First-principles data

When the monoclinic silver plumbite (11-1) surface in C2/c (terminated by a half layer of Ag over PbO, from the bulk band edges) is calculated with HSE06, the surface ionization energy is 5.2 eV.
We ran r²SCAN on the hexagonal Sr3(BO3)P (0001) surface in P6_3/mmc (terminated by a half layer of P over Sr, from the bulk band edges) and found that its surface ionization energy is 5.3 eV.
When the double perovskite Sr2InTaO6 (001) surface (terminated by O over 2 Sr, from the bulk band edges) is calculated with r²SCAN, the surface ionization energy is 4.5 eV.
When the cubic ordered InAs0.75P0.25 (100) surface in P-43m (terminated by a half layer of As over 2 In, from the bulk band edges) is calculated with r2SCAN+rVV10, the surface ionization energy is 5.2 eV.